Simulation summary

Y3GeS2 (space group P-3m1) was studied in DFT (r2SCAN), where its total magnetic moment equals 0.00 μB per formula unit.